{"formula": "Cs2 O1 Si1 Te2", "sg": "No. 11", "xc": "r2SCAN", "net magnetization [Bohr magnetons per atom]": 0.0}
{"formula": "Ag2 Sr1", "sg": "No. 191", "xc": "r²SCAN+rVV10", "net magnetization [Bohr magnetons per atom]": 0.0}
{"formula": "Ba1 P1 Zn1", "sg": "No. 194", "xc": "PBE", "net magnetization [Bohr magnetons per atom]": 0.0}
{"formula": "P2 Th1", "sg": "No. 107", "xc": "r2SCAN", "net magnetization [Bohr magnetons per atom]": 0.0}
{"formula": "ScCuAsBr", "sg": "P-3m1", "xc": "r2SCAN", "net magnetization [Bohr magnetons per atom]": 0.0}
{"formula": "sellaite (MgF2)", "xc": "PBE0", "net magnetization [Bohr magnetons per atom]": 0.0}
{"formula": "Li4Ag2F11", "sg": "P-1", "xc": "r2SCAN", "remark": "the magnetic order is undecided", "net magnetization [Bohr magnetons per atom]": 0.1}
{"formula": "LiCrF5", "sg": "C2/c", "xc": "r²SCAN+U", "net magnetization [Bohr magnetons per atom]": 0.0}
{"formula": "As1 Li1 Te1 Th1", "sg": "No. 160", "xc": "r²SCAN+rVV10", "net magnetization [Bohr magnetons per atom]": 0.0}
{"formula": "Pt2Ni", "sg": "P-3m1", "case": "(0001) surface, 6.5 Å film", "xc": "PBE", "net magnetization [Bohr magnetons per atom]": 0.5}
{"formula": "H1 Na3 Te1", "sg": "No. 194", "xc": "r²SCAN+rVV10", "net magnetization [Bohr magnetons per atom]": 0.0}
{"formula": "F4 Mo1 O1", "sg": "No. 79", "xc": "r²SCAN+D4", "net magnetization [Bohr magnetons per atom]": 0.0}
{"formula": "H1 Na1 Pd3", "sg": "No. 221", "xc": "r2SCAN", "net magnetization [Bohr magnetons per atom]": 0.0}
{"formula": "Cd1 F3 Na1", "sg": "No. 63", "xc": "r2SCAN", "net magnetization [Bohr magnetons per atom]": 0.0}
{"formula": "Cr3 O15 W2", "sg": "No. 5", "xc": "r2SCAN", "net magnetization [Bohr magnetons per atom]": 0.0}
{"formula": "B2 Ce3 N4", "sg": "No. 71", "xc": "r2SCAN", "net magnetization [Bohr magnetons per atom]": 0.2}
{"formula": "MgIn", "sg": "R-3m", "xc": "r2SCAN", "net magnetization [Bohr magnetons per atom]": 0.0}
{"formula": "NiAs-type CrTe", "experiment": "saturation moment per atom = 1.25 μB (0 K)", "xc": "r²SCAN+rVV10", "net magnetization [Bohr magnetons per atom]": 2.0}
{"formula": "Pt1 Si1 Ti1", "sg": "No. 216", "xc": "r2SCAN", "net magnetization [Bohr magnetons per atom]": 0.0}
{"formula": "B1 La1 Pd3", "sg": "No. 221", "xc": "r2SCAN", "net magnetization [Bohr magnetons per atom]": 0.0}
{"formula": "Dy3Si2O6Cl5", "sg": "C2/m", "xc": "r²SCAN+rVV10", "remark": "4f moments left out", "net magnetization [Bohr magnetons per atom]": 0.0}
{"formula": "scheelite SrWO4", "xc": "HSE06", "net magnetization [Bohr magnetons per atom]": 0.0}
{"formula": "KTm(SO4)2", "sg": "C2/m", "xc": "r2SCAN", "remark": "4f moments left out", "net magnetization [Bohr magnetons per atom]": 0.0}
{"formula": "GaPO4", "sg": "C2221", "xc": "r²SCAN+rVV10", "net magnetization [Bohr magnetons per atom]": 0.0}